Calculated properties

r²SCAN+U and PBEsol+U predicts that Co2Mn3O8 (space group Pmn2_1) (remark: signs depend on the cell's orientation) has a piezoelectric stress coefficient e15 of -0.08 C/m², a piezoelectric stress coefficient e24 of -0.10 C/m², a piezoelectric stress coefficient e31 of -0.02 C/m², a piezoelectric stress coefficient e32 of -0.13 C/m² and a piezoelectric stress coefficient e33 of -0.30 C/m². r²SCAN+rVV10 gives amorphous Nb48Hf30Ta14Ti8 oxide (remark: a learned potential made the glass; this method failed its lab check; its conductivities tend to be low) a thermal conductivity at 100 K from Allen-Feldman theory of 0.359 W m⁻¹ K⁻¹, a thermal conductivity at 150 K from Allen-Feldman theory of 0.491 W m⁻¹ K⁻¹, a thermal conductivity at 200 K from Allen-Feldman theory of 0.589 W m⁻¹ K⁻¹, a thermal conductivity at 250 K from Allen-Feldman theory of 0.661 W m⁻¹ K⁻¹, a thermal conductivity at 400 K from Allen-Feldman theory of 0.784 W m⁻¹ K⁻¹ and a thermal conductivity at 500 K from Allen-Feldman theory of 0.825 W m⁻¹ K⁻¹. r2SCAN gives Ca4In2N (space group I41/amd) a formation energy from the elements of -0.80 eV atom⁻¹. r2SCAN gives Ag14AuIn (space group Amm2) a volume of 17.6 Å³ per atom. r2SCAN predicts that AgSc(SeO4)2 (space group C2/m) has a bulk/shear modulus ratio of 1.87, a v_l of 3.94 km/s, a transverse acoustic velocity of 2.20 km/s, an average elastic wave velocity v_m of 2.45 km/s, a θ_D of 298 K and an amorphous limit of the lattice thermal conductivity of 0.77 W m⁻¹ K⁻¹. r2SCAN gives Cu2AuGeS4 (space group I-42m) a volume of 19.1 Å³ per atom. r²SCAN+rVV10 with HSE06 band edges gives a Mg_In center in Bi3InSn2Se8 (space group C2/m) (in the growth that favours it most) a defect formation enthalpy with the Fermi energy at midgap of 0.50 eV. HSE12 predicts that RbCN (space group R3m) has a calculated bandgap of 7.14 eV. r²SCAN+rVV10 predicts that the P6_3/mcm Nb5N6(0001)/P-31c Ti6O(0001) interface has an ideal work of separation of 4.94 J m⁻², a shortest distance across the interface of 2.07 Å and a contact potential difference (CPD) of -1.11 eV. HSE06 predicts that Pt on Ga's site in amorphous Ga2O3 (mean over sites) (remark: this method missed its lab check; a learned potential made the glass; often inside a band) has a vertical CTL (0 → -1) vs. VBM of 4.01 eV, a vertical trap depth below the conduction band edge for q = 0 → -1 of -0.26 eV, a vertical CTL (-2 → -3) vs. VBM of 4.50 eV and a vertical trap depth below the conduction band edge for q = -2 → -3 of -0.74 eV. r2SCAN predicts that FePtCu (space group Imm2) has a volume of 13.2 Å³ per atom. r2SCAN gives Hf2SnGeO8 (space group Cmmm) a lowest optical phonon frequency at Γ (imaginary shown as negative) of 83.47 cm-1, a lattice thermal conductivity (κ_xx + κ_yy + κ_zz)/3 at 300 K of 21.86 W m⁻¹ K⁻¹ and an isotopically pure lattice thermal conductivity κ_pure at 300 K, averaged over x, y and z of 22.15 W m⁻¹ K⁻¹. r2SCAN predicts that CaCu3Ga4 (space group P4/mmm) has a mean atoms-in-molecules (AIM) basin volume for Ca of 13.9 Å³, a mean atoms-in-molecules (AIM) basin volume for Cu of 17.2 Å³ and a mean atoms-in-molecules (AIM) basin volume for Ga of 17.2 Å³. r²SCAN+rVV10 gives C11H9BrN2O2 (space group P-1) a calculated smallest direct gap of 3.17 eV. rev-vdW-DF2 gives ScSb3Se4Te2 (space group Cm) (-2% uniaxial strain along [010]) a CBM effective mass of 0.28 m0. WC predicts that FeNi4 (space group Immm) (-1.5% biaxial strain in the (100) plane) has an average DOS within approximately ±0.2 eV of the Fermi level of 1.181 states/eV per atom, a degree of spin polarisation around E_F of -72.65 % and a largest local magnetic moment (spin contribution) of 2.655 μ_B. r2SCAN predicts that W 4f in scheelite SrWO4 (space group I4_1/a) (reference: tungsten, in space group 229) has an E_B measured from E_VBM of 32.45 eV, a core-electron binding energy shift (ΔCEBE) of 1.05 eV, an initial-state CLS of -1.04 eV and a final-state screening contribution to the chemical shift of 2.09 eV. PBEsol gives YScPd2 (space group Fm-3m) a lowest optical phonon frequency at Γ (imaginary shown as negative) of 70.08 cm-1. r2SCAN gives BaNi4In6 (space group I-42m) a bulk modulus K of 82 GPa. DD-RSH-CAM gives a V_W center in RbLaW2O8 (space group C2/m) (site 4i at 0.3 0 0.07) a transition level ε(3−/6−) measured from the VBM of 5.33 eV and a transition level ε(3−/6−) measured down from the CBM of 1.37 eV. r²SCAN+rVV10 gives RbErS2 (space group R-3m) a NN Er–S separation of 2.73 Å and a NN Rb–S separation of 3.29 Å. r²SCAN+rVV10 predicts that Cs3Nd2TbTe6 (space group C2/m) has a m_e*[010] of 0.41 m0, an electron effective mass m_e* along the a direction of 0.42 m0 and a conduction-band effective mass normal to the (001) plane of 0.63 m0. r²SCAN+U predicts that CoBO3 (space group P-1) has an elastic stiffness constant C44 of 24.4 GPa, an elastic stiffness constant C55 of 62.2 GPa, an elastic stiffness constant C66 of 26.1 GPa, an elastic stiffness constant C14 of -21.6 GPa, an elastic stiffness constant C15 of -48.1 GPa and an elastic stiffness constant C16 of 5.8 GPa. r²SCAN+U predicts that Na2WTcO6 (space group P2_1/c) has a formation energy from the elements of -2.12 eV atom⁻¹.